DFT results

monoclinic TlSbF4 [C2]; vdW-DF3-opt2 (remark: doubtful: it relaxed to a cell whose proportions differ from the given one's by over 8%); cell volume V: 231.5 Å³; number of formula units Z: 2; volume per atom: 19.29 Å³